DFT results

Sn3CSi6 (space group Cm)
functional: PET-OMAD-S (machine-learned potential)
remark: doubtful: the cell and its end members may not have kept one structure
energy relative to the composition-weighted average of Sn2Si3 and C2Si3 in their Cm forms: 31.89 meV/atom